r2SCAN+U run on Sr₂Mn₂O₅ (Pbam, #55) (remark: without scattering by spins) finished: κ_L along a at 300 K (BTE, r2SCAN+U) = 4.52 W/mK, r2SCAN+U phonon thermal conductivity in the b direction at 300 K from the Boltzmann transport equation = 4.15 W/mK, c-axis lattice thermal conductivity at 300 K from the Boltzmann transport equation with r2SCAN+U = 6.37 W/mK, r2SCAN+U Boltzmann-transport lattice thermal conductivity κ_l along the highest-κ direction at 300 K = 6.37 W/mK, average lattice thermal conductivity of the isotopically pure crystal at 300 K (BTE, r2SCAN+U) = 5.03 W/mK
r2SCAN+U run on GdY₃V₄O₁₆ (C222, #21) (remark: without scattering by spins) finished: κ_L along a at 300 K (BTE, r2SCAN+U) = 7.87 W/mK, r2SCAN+U phonon thermal conductivity in the b direction at 300 K from the Boltzmann transport equation = 5.99 W/mK, c-axis lattice thermal conductivity at 300 K from the Boltzmann transport equation with r2SCAN+U = 5.96 W/mK, r2SCAN+U Boltzmann-transport lattice thermal conductivity κ_l along the highest-κ direction at 300 K = 7.87 W/mK, average lattice thermal conductivity of the isotopically pure crystal at 300 K (BTE, r2SCAN+U) = 6.62 W/mK